Computed values

[r2SCAN+rVV10] SnSeS (F-43m): total moment μ_tot = 0.00 μB per formula unit
[DFT (PBEsol)] MnCoP4 (manganese cobalt phosphide) (P2/m) (remark: another spin order may be lower): total moment μ_tot = 0.63 μB per formula unit
[DFT (r2SCAN)] FeAl (Pm-3m) (remark: other calculations of this phase find no net moment): total moment μ_tot = 0.77 μB per formula unit
[r2SCAN+rVV10] La2Sn2O5 (Pnma): total moment μ_tot = 0.00 μB per formula unit
[DFT (r2SCAN)] CaCo2MnO6 (calcium cobalt manganese oxide) (Cm) (remark: the magnetic order is undecided): total moment μ_tot = 3.0 μB per formula unit
[DFT (r2SCAN)] TiNbCr4 intermetallic (F-43m): total moment μ_tot = 0.00 μB per formula unit
[DFT (PBEsol)] MnWCo3 intermetallic (Cc) (remark: another spin order may be lower): total moment μ_tot = 3.82 μB per formula unit
[r2SCANh] Sc18Mo2O30(SO6) (P-3): total moment μ_tot = 0.00 μB per formula unit
[DFT (r2SCAN)] H4CoO2Cl2 (Immm) (remark: other calculations of this phase find no net moment): total moment μ_tot = 3.00 μB per formula unit
[BEEF-vdW] LaIr3 intermetallic (R-3m): total moment μ_tot = 0.00 μB per formula unit
[DFT (LDA)] HfVS4 (P2/m): total moment μ_tot = 0.72 μB per formula unit
[DFT (r2SCAN)] ScTi3Ni3Pt9 (P4/mmm): total moment μ_tot = 0.00 μB per formula unit
[DFT (r2SCAN)] Ag2P2O7 (C2/m): total moment μ_tot = 0.00 μB per formula unit
[DFT (r2SCAN)] Sr2Pd2Au15 intermetallic (R-3m): total moment μ_tot = 0.00 μB per formula unit
[DFT (r2SCAN)] MnPd3Ga intermetallic (C2/c): total moment μ_tot = 0.00 μB per formula unit
[DFT (PBE)] TlTmTe2 (thallium thulium telluride) (R-3m) (remark: 4f moments left out): total moment μ_tot = 0.00 μB per formula unit